DFT results

r2SCAN predicts that Mg2Ni2Al (space group Immm, #71) has a unit cell volume of 150.5 Å³ and a number of formula units Z of 2. MACE-MPA-0 (machine-learned potential) gives Ti3Mn2Pd (space group P4/mmm, #123) a unit cell volume of 83.51 Å³, a number of formula units Z of 1 and a volume per atom of 13.92 Å³. r2SCAN predicts that Ga8AlInAs2P8 (space group C2) has a unit cell volume of 849.7 Å³, a number of atoms in the cell of 40 and a volume per atom of 21.24 Å³. r2SCAN gives Ba6Ti2Nb10Si8O51 (space group P1) a unit cell volume (77 atoms) of 1098 Å³. LDA gives SnBiSbTe4 (space group R3m, #160) a unit cell volume (hexagonal axes, 21 atoms) of 667.9 Å³. r2SCAN gives Cd4SnSe5 (space group I4/mmm, #139) a volume of the unit cell (20 atoms) of 476.1 Å³. PBEsol predicts that Li2NbBiO6 (space group R3, #146) has a unit cell volume (hexagonal axes, Z = 3) of 353.6 Å³ and a volume per atom of 11.79 Å³. LDA gives Fe2Ga2S5 (space group P-3m1, #164) (remark: not the ground state; doubtful) a unit cell volume (Z = 1) of 146.4 Å³ and a volume per atom of 16.26 Å³. SevenNet-l3i5 (machine-learned potential) gives BaCa3Zr2Ti2O12 (space group R3m, #160) a cell volume V (hexagonal axes) of 814.9 Å³, a number of atoms in the cell of 60 and a volume per atom of 13.58 Å³. r2SCAN predicts that Ca3YLu2Ir6 (space group Cmmm) has a unit cell volume of 462.1 Å³ and a number of atoms in the cell of 24. PBEsol gives MgPd2Au (space group C2/m, #12) a unit-cell volume (8 atoms) of 124.0 Å³. PET-MAD-S 1.6 (machine-learned potential) predicts that B1 CaTe has a conventional cell volume of 260.4 Å³ and a number of formula units Z of 4. PBE gives Hg3SeTe2 (space group C222, #21) a unit cell volume of 371.2 Å³, a number of formula units Z of 2 and a volume per atom of 30.93 Å³. B3LYP gives hcp Tb (space group P63/mmc) a volume of the conventional unit cell of 68.04 Å³ and a number of atoms in the cell of 2. PET-OMat-S+D3(BJ) (machine-learned potential) predicts that AsSbSe3 (space group Pnma, #62) has a cell volume of 501.4 Å³, a number of atoms in the cell of 20 and a volume per atom of 25.07 Å³. PBEsol gives LaAgMg4In (space group P4/mmm, #123) a unit-cell volume (7 atoms) of 169.7 Å³. PET-OMAD-S (machine-learned potential) gives HfSi4C5 (space group P3m1, #156) a cell volume of 114.0 Å³ and a number of formula units Z of 1. r²SCAN+SOC gives Ca2TlInBr5Cl (space group P1, #1) a volume of the unit cell of 342.1 Å³, a number of atoms in the cell of 10 and a volume per atom of 34.21 Å³. rigid-ion Morse (force field) gives ZrGe2SiO8 (space group Pm, #6) a unit cell volume of 119.4 Å³ and a number of atoms in the cell of 12. PBEsol gives Pt6Si3Ge (space group C2/m, #12) a volume of the conventional unit cell (20 atoms) of 304.0 Å³ and a volume per atom of 15.20 Å³. r²SCAN+SOC gives TiWCAs (space group P63mc, #186) a unit cell volume of 105.7 Å³ and a number of atoms in the cell of 8. PET-OMat-S (machine-learned potential) gives In2PSb (space group P-4m2, #115) a volume of the unit cell (4 atoms) of 125.1 Å³ and a volume per atom of 31.28 Å³. PBEsol predicts that Mg2Zn2S3Te (space group Amm2, #38) has a cell volume of 368.4 Å³, a number of formula units Z of 2 and a volume per atom of 23.02 Å³. LAK gives BaSrScSbO6 (space group R3, #146) a unit-cell volume (hexagonal axes, Z = 3) of 414.1 Å³ and a volume per atom of 13.80 Å³. HSE06 predicts that Al2S3 (space group C2/m, #12) has a volume of the unit cell (20 atoms) of 358.3 Å³. HSE06 predicts that PrVO4 (space group I41/amd) has a unit-cell volume of 354.5 Å³ and a number of formula units Z of 4. r2SCAN predicts that K2ScInI4Br2 (space group P-1) has a unit cell volume of 408.5 Å³, a number of atoms in the cell of 10 and a volume per atom of 40.85 Å³. r2SCAN predicts that Ni7Ir2Al8Si2 (space group R-3m, #166) has a unit cell volume (hexagonal axes, 57 atoms) of 711.4 Å³. r²SCAN+rVV10 predicts that WOCl3 (space group Imm2, #44) has a volume of the unit cell (Z = 4) of 447.8 Å³. PBE gives Hg2ZnSeTe2 (space group Imm2, #44) a unit cell volume (Z = 2) of 385.8 Å³ and a volume per atom of 32.15 Å³. r2SCAN gives Li3PdIn2O6 (space group C2/m, #12) a unit cell volume of 253.0 Å³ and a number of atoms in the cell of 24. PBE predicts that Al4PAs3 (space group Pmm2, #25) has a unit cell volume of 182.7 Å³ and a number of atoms in the cell of 8.